LDA predicts that La$_{8}$SeO$_{3}$ (Cm) (remark: doubtful: it includes the strain energy of another functional's geometry) has an energy of mixing ΔE$_{mix}$ (reference states: La$_{2}$O and La$_{2}$Se, both in space group P63mc) of 54.58 meV per atom.